When orthorhombic MoNi2Cu in Pmmm is calculated with r²SCAN, the E_f is 0.01 eV per atom.

We ran r2SCAN+rVV10 on RaSr3Cl8 in I4/mmm and found that its E_f is -2.92 eV per atom.